- Ca(NH2)2 (space group P21/c), electrons: r2SCAN + SOC Seebeck coefficient at 900 K (doping 1e+18 per cm³) -541 μV/K, Seebeck coefficient at 900 K (doping 1e+19 per cm³) -345 μV/K, Seebeck coefficient at 900 K (doping 1e+20 per cm³) -162 μV/K